Ba3GeS5 (space group P-43m); PBEsol+D3; volume of the unit cell (9 atoms) 279.1 Å³; volume per atom 31.01 Å³
IrLaOSi (space group P4/nmm); r2SCAN; volume of the unit cell 145.0 Å³; number of atoms in the cell 8; volume per atom 18.13 Å³
BaCl6Sn (space group Cc); r2SCAN+rVV10; volume of the unit cell 949.4 Å³; number of formula units Z 4
Ge2Pd2Y (space group I4/mmm); PET-OMAD-S (machine-learned potential); volume of the unit cell 178.2 Å³; number of atoms in the cell 10
GeNi6Si2 (space group P-62m); SevenNet-0 (machine-learned potential); volume of the unit cell 103.5 Å³; number of atoms in the cell 9
CsI5Sn2 (space group Cmmm); r2SCAN+rVV10; volume of the unit cell (16 atoms) 712.0 Å³; volume per atom 44.50 Å³
Zr2IClBr4 (space group Pm); HSE06+D3(BJ); volume of the unit cell (8 atoms) 241.9 Å³
LaO6PPb2 (space group Fm-3m); PBEsol; volume of the unit cell 527.2 Å³; number of atoms in the cell 40
β-tin (space group I4_1/amd); LDA; volume of the unit cell (4 atoms) 106.3 Å³
zincblende cadmium telluride (space group F-43m); Stillinger-Weber (force field); volume of the unit cell 271.9 Å³; number of atoms in the cell 8; volume per atom 33.98 Å³
orthorhombic Bi2Se3 (space group Pnma); r2SCAN; volume of the unit cell (20 atoms) 595.2 Å³
H6Mg3Y5 (space group P4mm); r2SCAN; volume of the unit cell (14 atoms) 240.0 Å³